First-principles data

Crystal & Symmetry & Method & Result \\
\hline
Ga1 Pt1 Sr1 & No. 187 & DFT (PBEsol) & unit cell volume (3 atoms) 70.89 Å³ \\
Ag6 Cu1 Pd5 Sn4 & No. 42 & r2SCAN meta-GGA & unit cell volume (64 atoms) 1094 Å³ \\
HfPt2O6 & P-31m & r2SCAN+D3(BJ) & unit cell volume (9 atoms) 101.6 Å³ \\
Ge2 Si3 Sn1 & No. 156 & WC & unit cell volume 138.5 Å³; number of formula units Z 1; volume per atom 23.08 Å³ \\
cubic perovskite PbSnO3 & Pm-3m & r2SCAN meta-GGA & unit cell volume (5 atoms) 67.96 Å³ \\
Al1 Cu2 Ga1 S4 & No. 82 & HSE06 hybrid DFT & unit cell volume 301.0 Å³; number of formula units Z 2 \\
Mg1 S1 Se5 Zn5 & No. 8 & HSE06 hybrid DFT & unit cell volume (Z = 2) 534.3 Å³ \\
Bi1 K1 O2 & No. 194 & DFT (PBE) & unit cell volume (8 atoms) 172.2 Å³ \\
Cs1 Pt3 Rb1 S4 & No. 65 & DFT (PBEsol) & unit cell volume 921.7 Å³; number of formula units Z 4; volume per atom 25.60 Å³ \\
Hf3 Se2 Te6 W1 & No. 156 & rev-vdW-DF2 & unit cell volume (12 atoms) 328.7 Å³ \\
Au8 Bi1 In4 Sb3 & No. 42 & BEEF-vdW & unit cell volume (Z = 4) 1609 Å³ \\
S1 Se1 W1 & No. 160 & PET-OMat-S+D3(BJ) (machine-learned potential) & unit cell volume (hexagonal axes) 168.1 Å³; number of atoms in the cell 9 \\
Ga1 Ti1 & No. 63 & r2SCAN meta-GGA & unit cell volume (Z = 4) 127.3 Å³; volume per atom 15.91 Å³ \\
Ba1 F1 Ge1 & No. 166 & vdW-DF2 & unit cell volume (hexagonal axes) 473.4 Å³; number of formula units Z 6 \\
cubic BaZrO3 & Pm-3m & r2SCAN meta-GGA & unit cell volume (Z = 1) 74.35 Å³ \\
Cd2 Hg2 Mg1 S5 & No. 44 & r2SCAN meta-GGA & unit cell volume 501.3 Å³; number of formula units Z 2; volume per atom 25.06 Å³ \\
Co1 O2 Sr1 & No. 152 & PET-OMat-S (machine-learned potential) & unit cell volume (12 atoms) 188.7 Å³ \\
In1 S8 Ti4 & No. 216 & r2SCAN meta-GGA & unit cell volume 1057 Å³; number of atoms in the cell 52 \\
pyrite-type germanium oxide & - & DFT (PBE) & unit cell volume 108.3 Å³; number of atoms in the cell 12 \\
Al1 I1 La2 Ni1 & No. 187 & r2SCAN meta-GGA & unit cell volume (5 atoms) 142.6 Å³ \\
N1 O1 Ti3 & No. 148 & r2SCAN meta-GGA & unit cell volume (hexagonal axes, Z = 6) 333.9 Å³ \\
wurtzite gallium(III) antimonide & - & DFT (PBE) & unit cell volume (Z = 2) 119.7 Å³ \\
In3 Mg4 Pt4 Zn1 & No. 215 & r2SCAN meta-GGA & unit cell volume (12 atoms) 245.1 Å³ \\
Cd1 Mg2 Se6 W1 & No. 44 & DFT-LDA & unit cell volume (20 atoms) 575.3 Å³; volume per atom 28.77 Å³ \\